G0W0 from r²SCAN (with r²SCAN's spin-orbit coupling added) run on Mg2CdS3 (space group Cc, no. 9) finished: computed least direct gap by G0W0 with spin-orbit coupling = 4.30 eV, computed excess of the least direct gap over the band gap by G0W0 with spin-orbit coupling = 0.00 eV
r²SCAN with HSE06 band edges run on α-ZnP2, phosphorus vacancy, 8b site (0.01, 0.02, 0.37) finished: emission width at 300 K (hole capture at charge -1) = 0.32 eV
r²SCAN+rVV10 with HSE06 band edges run on GaAlSb2 (space group I-42d, no. 122), oxygen dopant on an antimony site, under the most favorable growth conditions for the defect (remark: further charges may be stable) finished: formation energy with Fermi level in mid gap = 3.08 eV
HSE06 run on RbCdYBr5Cl (space group P1, no. 1) finished: computed smallest direct gap = 4.659 eV
r2SCAN run on Au5GeBi2 (space group Cm, no. 8) finished: states at the Fermi level per eV per atom of its element (Au 5d) = 0.084, states at the Fermi level per eV per atom of its element (Ge 4s) = 0.067, states at the Fermi level per eV per atom of its element (Ge 4p) = 0.43, states at the Fermi level per eV per atom of its element (Bi 6s) = 0.029, states at the Fermi level per eV per atom of its element (Bi 6p) = 0.46
AK13 run on CsIrTe2 (space group P-3m1, no. 164) finished: mean electronic relative permittivity = 9.254, long-wavelength refractive index (mean over directions) = 3.042
r²SCAN+U+rVV10 run on Cs3Mo2Cl9 (space group P6_3/mmc, no. 194) finished: electrons per atom (filled shells, Cs 5p) = 6.0, band centre from the valence band top (filled shells, Cs 5p) = -6.55 eV, electrons per atom (filled shells, Mo 4d) = 4.6, band centre from the valence band top (filled shells, Mo 4d) = -2.58 eV, electrons per atom (filled shells, Cl 3p) = 5.5, band centre from the valence band top (filled shells, Cl 3p) = -2.19 eV
r²SCAN + spin-orbit coupling run on BaMoO4 (space group P21/m) finished: valence spin splitting = 0.00 meV, valence spin splitting coefficient α = 0.00 eV Å, conduction spin splitting = 0.00 meV, conduction spin splitting coefficient α = 0.00 eV Å
r2SCAN run on ErPtSn (space group P-62m) (remark: metallic, and in good metals electrons carry most of the heat) finished: electronic thermal conductivity by Wiedemann Franz at 300 K = 24 W/(m K), bulk over shear modulus = 2.02, longitudinal sound speed = 4.04 km/s, transverse sound speed = 2.21 km/s, mean sound speed = 2.46 km/s, Debye temperature = 265 K, minimum lattice thermal conductivity = 0.62 W/(m K)
r²SCAN+U run on Ba2AgPuO6 (space group I4/m, no. 87) finished: electrons per atom (filled shells, Ag 4d) = 9.7, band centre from the valence band top (filled shells, Ag 4d) = -2.14 eV, electrons per atom (filled shells, Ba 5p) = 5.9, band centre from the valence band top (filled shells, Ba 5p) = -11.66 eV, electrons per atom (filled shells, Pu 6d) = 1.7, band centre from the valence band top (filled shells, Pu 6d) = -4.05 eV
r²SCAN+rVV10 shifted to the HSE06 gap run on AgN2HO6 (space group C2/c) finished: onset of direct absorption at 1 per μm = 4.62 eV, computed onset above band gap = 0.10 eV, onset of direct absorption at 10 per μm = 4.65 eV, direct absorption at 589 nm = 0.00 per μm, efficiency of an ideal solar cell 0.5 μm thick by direct absorption = 0.0 %
r2SCAN run on Hf5B6(021) (space group Cmmm, no. 65), top layer Hf, then Hf, Hf, Hf and B finished: work function = 3.58 eV
rVV10 run on C7H7NO2S4 (space group P2_1/c, no. 14), at 1 gigapascals (remark: doubtful) finished: hole mass (harmonic mean over directions) = 4.519 m_e
optB88-vdW run on HfTiGa4Al6 (space group I-42m, no. 121) finished: density of states within about 0.4 eV of the Fermi level = 0.420 states/eV per atom
LDA run on 1T-Nb2CS2, under +2.25% shear between [1-100] and [0001] finished: density of states within about 0.2 eV of the Fermi level = 0.296 states/eV per atom
r2SCAN run on Sc2PdPtGa4 (space group Amm2) finished: electrons per atom (filled shells, Ga 4s) = 1.1, band centre from the Fermi level (filled shells, Ga 4s) = -6.99 eV, electrons per atom (filled shells, Ga 4p) = 2.4, band centre from the Fermi level (filled shells, Ga 4p) = -3.34 eV
r2SCAN run on Ta4Nb5 (space group P-3m1) finished: volume = 18.0 Å³ per atom
r2SCAN run on Fe2Pt9Zn (space group P4/mmm, no. 123) finished: mean Bader basin volume (Fe) = 9.4 Å³, mean Bader basin volume (Pt) = 16.4 Å³, mean Bader basin volume (Zn) = 9.8 Å³
r²SCAN with HSE06 band edges run on ferroelectric LiNbO3 (space group R3c, no. 161), hydrogen dopant on an oxygen site, under the most favorable growth conditions for the defect (remark: further charges may be stable) finished: formation energy with Fermi level at valence band top (charge +1) = -2.05 eV, formation energy with Fermi level at valence band top (charge -1) = 7.53 eV
PET-OMat-S (machine-learned potential) run on SrIrPdO6 (space group P312, no. 149) finished: bulk modulus = 89 GPa
r2SCAN run on rhombohedral S (space group R-3), at 0.5 GPa finished: mean electron effective mass = 1.13 electron masses
BLYP+D3 run on KClF6 (space group R-3m) finished: computed band gap = 2.51 eV
r2SCAN run on TlRuOsO6 (space group Ima2, no. 46) finished: states at Fermi level with spin-orbit coupling = 0.25 per eV per atom
r²SCAN with HSE06's shift run on amorphous silicon-nitrogen (47 at.% Si and 53 at.% N, density 2.884 g/cm³) (remark: a learned potential made the glass; this method failed a lab check: refractive index) finished: refractive index at 633 nm = 2.238
r2SCAN run on AmZr2F12 (space group C2/m) finished: net magnetic moment = 0.33 μB per atom
r2SCAN run on La5N4F (space group Immm, no. 71) finished: interband ε2 (3 eV) = 3.4, interband ε2 (5 eV) = 6.0
HSE06 run on ZnS (space group P3m1, no. 156), -1% isotropic strain within the (10-10) plane finished: computed smallest direct gap = 3.356 eV, energy relative to the unstrained cell = 1.707 meV/atom, mean in-plane stress, positive in tension = -1.377 GPa [measured: unstrained ZnS (zincblende, F-43m): band gap = 3.8 eV (direct)]
r2SCAN run on TiIr2Cu (space group P4/mmm, no. 123) finished: absorption of a small sphere in water (400 to 700 nm) = 6.7 μm²/μm³, absorption of a small sphere in water (700 to 1350 nm) = 3.1 μm²/μm³
r²SCAN+rVV10 with HSE06 band edges run on InGeSe (space group R-3m, no. 166), phosphorus dopant on a selenium site finished: transition level above valence band (0/-1) = 0.02 eV, transition level below conduction band (0/-1) = 0.72 eV
r²SCAN+rVV10 run on C12H8N2O4Pd (space group P2_1/c, no. 14) finished: energy above hull = 230 meV/atom, cohesive energy = 5.34 eV/atom, density = 2.24 g/cm³
r2SCAN run on L21 Fe2TiSb, 121Sb Mössbauer effect finished: isomer shift against InSb (Sb) = 4.23 mm/s, quadrupole coupling (Sb) = 0.54 mm/s, field gradient Vzz (Sb) = -1.23 ×10²¹ V/m², field gradient's asymmetry (Sb) = 0.00
r²SCAN+rVV10 shifted to the HSE06 gap run on C5H4ClNO (space group Fdd2, no. 43) finished: refractive index at long wavelengths = 1.79, electronic permittivity = 3.20, refractive index at 589 nm = 1.84, birefringence at long wavelengths = 0.351, birefringence at 589 nm = 0.400, Abbe number = 21